Calculated properties

Crystal & Space group & Case & Theory & Remark & Result \\
\hline
GaAl2CrS6 & C2/c & - & r2SCAN meta-GGA & - & volume 19.1 Å³ per atom \\
Hf2ZrO6 & I4/m & - & r2SCAN0 & - & formation energy -3.71 eV per atom \\
Dy2O2Te(101) [I4/mmm]/Si(111) [Fd-3m] stack & - & - & r2SCAN+rVV10 with HSE06 band edges & 4f levels left out & conduction offset (film less substrate) 0.473 eV \\
SrS4O13 & C2/c, No. 15 & - & r2SCAN shifted to the HSE06 gap & - & onset of direct absorption at 1 per μm 7.81 eV; theoretical onset above band gap 0.75 eV; onset of direct absorption at 10 per μm 8.38 eV; direct absorption at 589 nm 0.00 per μm; efficiency of an ideal solar cell 0.5 μm thick by direct absorption 0.0 % \\
CsBiMo2O8 & P-3, No. 147 & - & r2SCAN meta-GGA & - & hole mass (in the ab plane) 3.8 m_e; hole mass (along c) 39 m_e \\
Hf2CoRhSb2 & Pm, No. 6 & - & r2SCAN meta-GGA & - & volume 19.4 Å³ per atom \\
Nb3Mo3AgAl & R3, No. 146 & - & r2SCAN meta-GGA & - & density of states within about 0.2 eV of the Fermi level 1.002 states/eV per atom \\
Si2SeS3 & Cm & N on Se's site & r2SCAN+rVV10 with HSE06 band edges & - & transition level above valence band (0/-1) 1.05 eV; transition level below conduction band (0/-1) 2.44 eV \\
Ca2GaVO6 & P2_1/c, No. 14 & - & r2SCAN shifted to the HSE06 gap & - & refractive index at 589 nm (perpendicular to the bc plane) 2.48; refractive index at 589 nm (along c) 2.50; refractive index at 589 nm (along b) 2.50 \\
Zr6RuTe2 & P-62m, No. 189 & - & r2SCAN meta-GGA & - & phonon energy below which half of the resistivity at 77 K lies 10 meV \\
MgIn2SnP4 & I-42m, No. 121 & - & HSE06 hybrid DFT & - & theoretical least direct gap 1.81 eV \\
LaIrGa5 & P4/mmm, No. 123 & - & r2SCAN meta-GGA & - & absorption of a small sphere in water (400 to 700 nm) 16 μm²/μm³; absorption of a small sphere in water (700 to 1350 nm) 5.1 μm²/μm³ \\
Tl3Y2AcSe6 & C2/m, No. 12 & - & r2SCAN+rVV10 & - & energy above hull 22 meV/atom; cohesive energy 4.59 eV/atom; density 6.81 g/cm³; formation energy with spin-orbit coupling -1.568 eV/atom \\
Sr3Si2As4 & C2/c, No. 15 & - & r2SCAN and r2SCAN+rVV10 & - & static dielectric constant 14.4 \\
La3NiPd2 & P2_1/m, No. 11 & - & r2SCAN meta-GGA & - & states at the Fermi level per eV per atom of its element (La 5d) 0.95; states at the Fermi level per eV per atom of its element (La 4f) 0.087; states at the Fermi level per eV per atom of its element (Ni 3d) 0.25; states at the Fermi level per eV per atom of its element (Pd 4d) 0.11 \\
Ac2Pu2O7 & Fd-3m, No. 227 & - & r2SCAN+U & - & nearest neighbours (Pu–O) 2.24 Å; nearest neighbours (Ac–O) 2.46 Å \\
La2Al2Pb3Ge & P3m1, No. 156 & - & r2SCAN meta-GGA & - & theoretical band gap 0.00 eV \\
AgMgSn2Te4 & P2/m, No. 10 & - & r2SCAN+rVV10 & - & width of hyperbolic range 0.00 eV; mean interband ε2 from 800 to 2500 nm 12 \\
Rb2UI2Cl4 & I4/mmm & - & r2SCAN+U shifted to the HSE06 gap & - & refractive index at long wavelengths 1.74; electronic permittivity 3.04; refractive index at 589 nm 1.78; birefringence at long wavelengths 0.043; birefringence at 589 nm 0.052; Abbe number 28 \\
Ag3Sn & Pmm2, No. 25 & - & r2SCAN meta-GGA & - & interband ε2 (3 eV) 8.2; interband ε2 (5 eV) 4.1 \\
V2Pd5Cu & P4/mmm, No. 123 & - & r2SCAN meta-GGA & - & largest atomic moment 2.15 μB; magnetisation 0.00 T; size of the spin polarisation at Fermi level 0.00 %; lead of parallel spins over the best other order -35 meV per magnetic atom \\
RbFe(HPO3)2 & P6_3mc, No. 186 & - & r2SCAN+U & - & largest spin moment within a sphere 4.10 μB; best other order less best altermagnet -9.4 meV per magnetic atom \\
Ti2GaN & P6_3/mmc, No. 194 & Ru_Ga, site fraction 1/8 & HSE06 hybrid DFT & - & density of states within about 0.4 eV of the Fermi level 0.291 states/eV per atom \\
WZ GaAs & - & As_Ga & DD-RSH-CAM & further charges may be stable & transition level above valence band (+2/+1) 0.42 eV; transition level below conduction band (+2/+1) 1.11 eV; transition level above valence band (+1/0) 0.78 eV; transition level below conduction band (+1/0) 0.75 eV \\